{"formula": "CaRu4P3", "sg": "No. 123", "xc": "r²SCAN", "abs(CQ) for Ru [MHz]": 29.0, "Ru NQR frequency ν_NQR (highest line) [MHz]": 8.38}
{"formula": "Ti3Zn2N", "sg": "No. 213", "xc": "r²SCAN", "enthalpy of formation [eV atom⁻¹]": -0.84}
{"formula": "SnPb2TeO4Br2", "sg": "No. 38", "case": "(100) plane strained biaxially by +1.2%", "xc": "PET-OMat-S (machine-learned potential)", "volume [A^3/atom]": 21.5}
{"formula": "amorphous tantalum aluminum oxide (Al/(Ta+Al) = 0.11)", "xc": "r²SCAN", "remark": "a learned potential made the glass", "εs": 16.949}
{"formula": "MnInZrTe3", "sg": "No. 63", "xc": "r²SCAN+rVV10", "EFG Vzz (Mn) [×10²¹ V/m²]": -2.72, "asymmetry parameter of the electric field gradient at Mn": 0.47, "abs(CQ) for Mn [MHz]": 21.7, "Mn NQR frequency ν_NQR (highest line) [MHz]": 6.26, "EFG Vzz (In) [×10²¹ V/m²]": 2.08, "asymmetry parameter of the electric field gradient at In": 0.26}
{"formula": "Na2TlAsO4", "sg": "I-42m", "case": "on the lattice of Na2TlPO4", "xc": "DSH", "calculated band gap [eV]": 5.52}
{"formula": "MgInBr2Cl", "sg": "No. 123", "case": "+2% [110] uniaxial strain", "xc": "SevenNet-0 (machine-learned potential)", "volume [A^3/atom]": 28.8}
{"formula": "Mg3Ru2PtSn3", "sg": "No. 189", "xc": "r²SCAN", "imaginary dielectric function ε2 (interband only) at 3 eV": 13, "imaginary dielectric function ε2 (interband only) at 5 eV": 11}